Sn₄SbTe₃ (I4/mmm, No. 139) | optB86b-vdW | calculated density: 6.52 g cm⁻³ | signed distance to the hull of all other phases (positive above): 25 meV atom⁻¹ | DOS at E_F: 0.47 per eV per atom
AgHfVO5 (Pna21), no spin | r2SCAN+U | calculated density: 5.46 g cm⁻³
HgMgF₄ (P4/mmm, No. 123) | HSE06 | calculated density: 6.803 g cm⁻³ | ⟨d_NN⟩: 2.231 Å | unit-cell edge length a: 3.678 Å | c-axis lattice parameter: 5.430 Å | average nearest-neighbor distance at the 8-coordinate Mg site: 2.202 Å
TaZr₁₆Pb₁₅O₄₈ (P1, No. 1) | r2SCAN | calculated density: 7.86 g cm⁻³ | signed distance to the hull of all other phases (positive above): 127 meV atom⁻¹ | cohesive energy: 6.15 eV/atom | DOS at E_F: 0.00 per eV per atom